DFT results

1. SrCaMg2Bi4 in I4mm: r²SCAN+rVV10 unit cell volume 487.2 Å³, number of formula units Z 2
2. tetragonal MgCdTe₂ in P-4m2: r²SCANh cell volume 137.9 Å³, number of formula units Z 1, volume per atom 34.48 Å³
3. tetragonal Ca₂Pd₃ZnAl₄ in P-4m2: r2SCAN meta-GGA volume of the conventional unit cell 190.1 Å³, number of formula units Z 1
4. tetragonal TiCuH in P4/nmm: r2SCAN meta-GGA unit-cell volume 61.14 Å³, number of formula units Z 2
5. monoclinic Hf₂Ta₃NbC₆ in Cm: DFT (PBE) volume of the conventional unit cell 278.9 Å³, number of formula units Z 2, volume per atom 11.62 Å³
6. Ca2LaMg2Ge2O8(AsO4) in I41/acd: r2SCAN meta-GGA volume of the unit cell (Z = 8) 1950 Å³, volume per atom 12.19 Å³
7. hexagonal TaAs (tantalum arsenide) in P-62m: DFT (PBEsol) cell volume (Z = 3) 117.2 Å³, volume per atom 19.54 Å³
8. α-beryllia: DFT-LDA unit-cell volume (Z = 2) 27.09 Å³
9. TaNb2MoS8 in Pmm2: r²SCAN+D3(BJ) conventional cell volume (Z = 1) 229.4 Å³
10. tetragonal SrAuZnGa₂ in I-4m2: DFT (PBEsol) conventional cell volume (10 atoms) 203.0 Å³, volume per atom 20.30 Å³
11. monoclinic AgAlSeSO₈ in Cm: HSE06 hybrid DFT unit cell volume 321.3 Å³, number of formula units Z 2
12. tetragonal CaCo₂SiGe in I4mm: r2SCAN meta-GGA volume of the unit cell 153.3 Å³, number of formula units Z 2, volume per atom 15.33 Å³
13. monoclinic Ba₃TiNb₄O₁₅ in Pc: r2SCAN meta-GGA unit-cell volume (Z = 2) 638.0 Å³
14. monoclinic LuH₂O₂Cl in P2₁/m: r2SCAN meta-GGA unit-cell volume (Z = 2) 137.9 Å³
15. trigonal NaCuIrBr₆ in P-31c: r²SCAN+rVV10 volume of the conventional unit cell (18 atoms) 462.8 Å³
16. MgZnSi2O6 in Pbca: r2SCAN meta-GGA unit cell volume 864.0 Å³, number of formula units Z 8
17. hexagonal close-packed rhenium: EAM (force field) cell volume (2 atoms) 29.42 Å³
18. rhombohedral InGaS₃ in R3c: PET-OMat-S (machine-learned potential) volume of the conventional unit cell (hexagonal axes, 30 atoms) 624.6 Å³
19. orthorhombic CoNiCuAl₃ in Amm2: SevenNet-l3i5 (machine-learned potential) volume of the conventional unit cell (Z = 2) 147.4 Å³
20. trigonal Ho₂GeCl₂ in P-3m1: r²SCAN+rVV10 unit cell volume (Z = 1) 128.1 Å³, volume per atom 25.61 Å³
21. cubic NaLuRhSb in F-43m: r2SCAN meta-GGA unit cell volume 302.8 Å³, number of formula units Z 4
22. trigonal Co₃SiGe₂ in P-3m1: PET-OMat-S (machine-learned potential) volume of the conventional unit cell (Z = 1) 71.75 Å³
23. trirutile cobalt tantalate: DFT (PBEsol) volume of the unit cell 203.4 Å³, number of atoms in the cell 18, volume per atom 11.30 Å³
24. monoclinic NaTi(HPO₄)(PO₄) in Pc: r²SCAN+U unit-cell volume 289.6 Å³, number of formula units Z 2